Computed values

We ran DFT-HSE06 on ZnO (space group P3m1, no. 156) (under uniaxial strain of -1.2% in the [11-20] direction) and found that its calculated VBM–CBM gap is 2.40 eV. Measurements on unstrained ZnO (hexagonal) find a band gap of 3.2 eV (300 K, direct). When Cs2RbO (space group C2/m, no. 12) is calculated with r²SCAN+rVV10, the Vzz at the Cs nucleus is 13.2 ×10²¹ V/m², the electric field gradient asymmetry η at the cesium nucleus is 0.26, the modulus of the cesium nuclear quadrupole coupling e²Qq/h is 1.10 MHz, the highest zero-field quadrupole resonance frequency of the Cs nuclei is 0.233 MHz, the Vzz at the Rb nucleus is 9.39 ×10²¹ V/m² and the electric field gradient asymmetry η at the rubidium nucleus is 0.22. When MgGeAs2 (space group I-42d, no. 122) (T = 600 K) is calculated with DFT-r2SCAN, the phonon thermal conductivity (κph) is 7.2 W m⁻¹ K⁻¹, the lattice thermal conductivity κl in the absence of isotopic disorder is 7.2 W m⁻¹ K⁻¹, the lattice thermal conductivity κL for 100 nm grains is 4.0 W m⁻¹ K⁻¹, the lattice contribution to the thermal diffusivity is 4.4 mm²/s, the ρc_v is 1.64 MJ/(m³ K) and the heat-capacity-weighted anharmonic phonon linewidth as a percentage of frequency is 1.5. We ran DFT-r2SCAN on RaNiH4 (space group Cmcm, no. 63) and found that its DOS at EF with SOC is 0.03 per eV per atom.